Q: What does r²SCAN give for BaZrSe3 in Pnma?
A: The shear modulus of elasticity is 30 GPa and the Young modulus is 78 GPa.